* Mo12Mg7Rb2O32 (space group P3m1, no. 156): r2SCAN meta-GGA unit-cell volume (53 atoms) 636.0 Å³
* alpha-Pd3Nb: DFT (PBEsol) unit cell volume (Z = 2) 120.0 Å³